Simulation summary

RhMgF$_5$ (space group C2/c, #15) / r2SCAN shifted to the HSE06 gap / long-wavelength refractive index 1.62 / optical dielectric constant 2.62 / index of refraction at 589 nm 1.65 / birefringence Δn at long wavelengths 0.145 / optical birefringence at 589 nm 0.187 / V$_d$ 25
C$_{10}$H$_{18}$CuN$_2$O$_8$ (space group P2$_1$/c, #14) / r2SCAN+rVV10 shifted to the HSE06 gap / long-wavelength refractive index 1.66 / optical dielectric constant 2.75 / index of refraction at 589 nm 1.69 / birefringence Δn at long wavelengths 0.216 / optical birefringence at 589 nm 0.260 / V$_d$ 24
PtCs$_2$TeO$_6$ (space group P$\bar{3}$m1, #164) / r2SCAN shifted to the HSE06 gap / long-wavelength refractive index 1.87 / optical dielectric constant 3.50 / index of refraction at 589 nm 1.91 / birefringence Δn at long wavelengths 0.292 / optical birefringence at 589 nm 0.327 / V$_d$ 29
NpCa$_2$F$_8$ (space group I4/mmm, #139) / r2SCAN shifted to the HSE06 gap / long-wavelength refractive index 1.49 / optical dielectric constant 2.23 / index of refraction at 589 nm 1.50 / birefringence Δn at long wavelengths 0.015 / optical birefringence at 589 nm 0.016 / V$_d$ 81